Calculated properties

HSE06+D3(BJ) predicts that trigonal HfNb3S6Te2 [P3m1, no. 156] has a unit cell volume (12 atoms) of 244.5 Å³.
HSE06 predicts that orthorhombic MgCd2Te3 [Cmc21, no. 36] has a unit cell volume (Z = 4) of 835.8 Å³ and a volume per atom of 34.82 Å³.
r2SCAN predicts that hexagonal YbPt5 [P6/mmm, no. 191] has a unit cell volume of 107.5 Å³, a number of formula units Z of 1 and a volume per atom of 17.92 Å³.
r2SCAN+U gives monoclinic Mg3Ni4O8 [C2/m, no. 12] a unit cell volume (30 atoms) of 288.3 Å³.
HSE06 predicts that rhombohedral Sr2LaTaO6 [R-3, no. 148] has a unit cell volume (hexagonal axes, 30 atoms) of 455.7 Å³.
PBEsol gives trigonal potassium hexafluoroplatinate(IV) (K2PtF6) [P-3m1, no. 164] a unit cell volume (Z = 1) of 133.2 Å³ and a volume per atom of 14.80 Å³.
r2SCAN predicts that CsTlF2 [P21/m] has a unit cell volume (8 atoms) of 199.4 Å³.
r2SCAN+rVV10 gives tetragonal beryllium diphosphide (BeP2) [I41/amd, no. 141] a unit cell volume of 186.8 Å³, a number of atoms in the cell of 12 and a volume per atom of 15.57 Å³.
r2SCAN+D3(BJ) predicts that Al5GaS6 [Cm] has a unit cell volume (Z = 2) of 524.5 Å³ and a volume per atom of 21.86 Å³.
r2SCAN gives tetragonal cesium tetrafluoroaluminate (CsAlF4) [P4/mmm, no. 123] a unit cell volume (6 atoms) of 89.87 Å³.
r2SCAN gives monoclinic Li2Mn2GaTe5 [C2, no. 5] a unit cell volume of 611.2 Å³, a number of formula units Z of 2 and a volume per atom of 30.56 Å³.
r2SCAN predicts that Ta2MoAs6 [C222] has a unit cell volume of 313.1 Å³ and a number of formula units Z of 2.